Computed values

1. SrAg$_{8}$Al$_{4}$ [I4/mmm]: r2SCAN r.m.s. velocity on the Fermi surface 7.46 10⁵ m/s, unscreened plasma frequency along a 4.49 eV, Drude plasma frequency for E ∥ b 4.49 eV, plasma energy along the c direction 5.29 eV